DFT results

Compound; Space group; System; Method; Remark; Result
(010)-oriented GdNiGa2 surface; Cmcm; -; DFT (r2SCAN); -; work function 2.79 eV
Nb5Co; Cmmm; -; PET-OMat-S (machine-learned potential); -; "shear modulus (Hill average) 39.79 GPa; Young's modulus (Hill average) 111.1 GPa; Poisson's ratio (Hill average) 0.396; longitudinal speed of sound in a polycrystal 5.217 km/s; transverse speed of sound in a polycrystal 2.163 km/s; elastic Debye temperature 283.2 K"
CaFePN; P4/nmm; (101) surface, ending in Ca over Fe; DFT (r2SCAN); -; tensile surface stress averaged over directions -1.1 N/m
Cu2CoO3; Pmmn; -; r2SCAN+U; -; "rms displacement along one axis at 298 K (Cu) 0.081 Å; rms displacement along one axis at 298 K (Co) 0.082 Å; rms displacement along one axis at 298 K (O) 0.086 Å"
Ca3Mg7Ag2; R-3m; -; DFT (r2SCAN); -; "reflectance (450 nm) 66 %; reflectance (550 nm) 75 %; reflectance (633 nm) 84 %; reflectance (650 nm) 84 %"
Ca2PbPtO6; P21/c; -; DFT (r2SCAN); -; "nearest neighbours (Pt–O) 2.02 Å; nearest neighbours (Pb–O) 2.18 Å; nearest neighbours (Ca–O) 2.32 Å"
Nb5C2; C2/c; -; DFT (LDA); -; "shear modulus 78 GPa; Young's modulus 210 GPa"
beta-Ga2O3; C2/m; S on O's site next to Zn on Ga's site; hybrid DFT (HSE06); -; "metastable transition level above valence band (+4/+3) 0.46 eV; metastable transition level below conduction band (+4/+3) 3.72 eV; metastable transition level above valence band (+3/+2) 2.38 eV; metastable transition level below conduction band (+3/+2) 1.80 eV; metastable transition level above valence band (+2/+1) 1.09 eV; metastable transition level below conduction band (+2/+1) 3.10 eV"
CsMgMn2I8; R-3; -; r2SCAN+U+rVV10; -; "sizes of spin moments (with spin-orbit coupling, Mn) 4.44 μB; net spin moment (with spin-orbit coupling) 9.13 μB per formula unit"
BaSr2S3; Immm; -; r2SCAN+rVV10; -; "energy above hull 19 meV/atom; cohesive energy 5.01 eV/atom; density 3.89 g/cm³"
RbMnTe2; I-4m2; -; r2SCAN+rVV10; -; "colour CIELAB (L*) 43; colour CIELAB (a*) -7; colour CIELAB (b*) -16; colour CIELAB (C*) 17"
LiGaSi2O6; C2/c; Nd on Li's site, in the growth that favours it most; r2SCAN with HSE06 band edges; "further charges may be stable; The perfect crystal gains by a distortion that a defect or a carrier set off in another calculation, so it is probably unstable at 0 K, and these numbers are for the undistorted form"; formation energy with Fermi level at valence band top (charge +2) -5.93 eV
SrPdPtSn2; I-4m2; -; DFT (r2SCAN); -; "reflectance (450 nm) 34 %; reflectance (550 nm) 49 %; reflectance (633 nm) 56 %; reflectance (650 nm) 58 %"
LaIn2GaI6; R3; -; r2SCAN+rVV10; -; calculated band gap 2.52 eV
Pd8GaAs2; Immm; -; DFT (r2SCAN); -; "mean Bader charge (Pd) -0.13 e; mean Bader charge (Ga) 0.71 e; mean Bader charge (As) 0.15 e"
Sc6WSb2; P-62m; -; DFT (r2SCAN); metallic, and in good metals electrons carry most of the heat; "bulk over shear modulus 1.62; longitudinal sound speed 5.01 km/s; transverse sound speed 2.92 km/s; mean sound speed 3.24 km/s; Debye temperature 339 K; minimum lattice thermal conductivity 0.75 W/(m K)"
Na2SrPuS4; P2/m; -; DFT (r2SCAN); -; "electron density of states mass 2.9 m_e; effective density of conduction states at 300 K 1.2e+20 per cm³; distance to the next conduction band of its spin 0.06 eV; distance to the conduction bottom of the other spin 1.31 eV; hole mass 1.7 m_e; hole density of states mass 3.3 m_e"
MgNiP2O7; P-1; -; r2SCAN+U; -; "quadrupole coupling size (Ni) 32.3 MHz; highest NQR line (Ni) 16.3 MHz"
Ba2LaAlTe5; Cmc21; -; r2SCAN+rVV10; -; "bulk over shear modulus 1.94; longitudinal sound speed 3.12 km/s; transverse sound speed 1.73 km/s; mean sound speed 1.92 km/s; Debye temperature 172 K; minimum lattice thermal conductivity 0.33 W/(m K)"
C16H20FNO2; P1; -; r2SCAN+rVV10; -; volume 8.4 Å³/atom
Na2YSbTe4; P2/m; -; hybrid DFT (HSE06); doubtful; electron effective mass 0.19 m_e
Ba3GeSe5; I4/mcm; -; MACE-MPA-0+D3(BJ) (machine-learned potential); -; volume 30.3 Å³/atom
MnPd8Ge2; C2/m; -; DFT (r2SCAN); -; "nearest neighbours (Pd–Ge) 2.41 Å; nearest neighbours (Mn–Pd) 2.63 Å"
PdAg2Zn4; P2/m; -; DFT (r2SCAN); -; "elastic constant (C44) 21.0 GPa; elastic constant (C55) 42.0 GPa; elastic constant (C66) 9.2 GPa; elastic constant (C15) -2.1 GPa; elastic constant (C25) -6.0 GPa; elastic constant (C35) 18.1 GPa"